ZnC<sub>2</sub>N<sub>3</sub> in P-1 by optB86b-vdW => cell volume 169.1 Å³, number of atoms in the cell 12
NbTaAs<sub>2</sub> in Imm2 by PET-OMat-S (machine-learned potential) => cell volume 142.0 Å³, number of formula units Z 2